DFT results

## GaGeSiP (R3m)
r2SCAN results
magnetic moment: 0.00 μB/atom

## Na$_{5}$Co$_{3}$Mn$_{2}$O$_{10}$ (C2/m, monoclinic)
r2SCAN+U results
remark: the magnetic order is undecided
magnetic moment: 0.00 μB/atom

## CsTi$_{2}$Bi$_{2}$O (P4/mmm, tetragonal)
r2SCAN+rVV10 results
remark: the magnetic order is undecided
magnetic moment: 0.00 μB/atom

## MnIrF$_{6}$ (P-1, triclinic)
r2SCAN+U results
magnetic moment: 0.00 μB/atom

## NaHoTi$_{2}$O$_{6}$ (Pmc2$_{1}$, orthorhombic)
r2SCAN results
remark: 4f moments left out
magnetic moment: 0.00 μB/atom

## NaBa$_{4}$Bi$_{3}$O$_{12}$ (Im-3m, cubic)
r2SCAN results
magnetic moment: 0.00 μB/atom

## BaNdON (P2$_{1}$/c, monoclinic)
PBE results
remark: 4f moments left out
magnetic moment: 0.00 μB/atom

## ZrCoH$_{3}$ (zirconium cobalt hydride) (Cmcm, orthorhombic)
r2SCAN results
magnetic moment: 0.00 μB/atom

## Zn$_{2}$AlSbN$_{4}$ (Pc, monoclinic)
r2SCAN results
magnetic moment: 0.00 μB/atom

## BaPb$_{2}$F$_{6}$ (P3, trigonal)
PBE0 results
magnetic moment: 0.00 μB/atom

## Na$_{3}$Fe$_{4}$O$_{8}$ (C2, monoclinic)
r2SCAN results
magnetic moment: 0.07 μB/atom

## BaReO3Cl3 (P1)
r2SCAN results
magnetic moment: 0.00 μB/atom